[GGA-PBEsol] InAl2NP2 (Imm2): CBM effective mass = 0.16 m0